First-principles data

Ta$_{4}$CoB (No. 124) / r²SCAN / theoretical energy band gap 0.00 eV